Crystal  Symmetry  Method  Result
In4AlAs2Sb3  Imm2  DFT (r2SCAN)  conventional cell volume (20 atoms) 623.3 Å³
CaSiP2O8  C2/m  DFT (PBEsol)  volume of the conventional unit cell 263.8 Å³; number of atoms in the cell 24
Y-Ni-Al compound YNiAl  P-62m  SevenNet-0 (machine-learned potential)  unit cell volume (Z = 3) 164.3 Å³; volume per atom 18.26 Å³
Au-In-Sn compound Au2InSn7  P1  HISS  volume of the conventional unit cell 248.7 Å³; number of formula units Z 1; volume per atom 24.87 Å³
YInAl2N4  C2/m  DFT (PBEsol)  unit cell volume (Z = 2) 173.4 Å³; volume per atom 10.84 Å³
Sr-Mg-Au compound Sr6MgAu  Amm2  DFT (r2SCAN)  unit-cell volume (Z = 2) 740.6 Å³; volume per atom 46.29 Å³
Mn-Fe-Co compound MnFe6Co2  C2/m  DFT (r2SCAN)  unit cell volume 211.0 Å³; number of atoms in the cell 18; volume per atom 11.72 Å³
ceria (CeO2)  Fm-3m  DFT (LDA)  volume of the conventional unit cell 154.5 Å³; number of atoms in the cell 12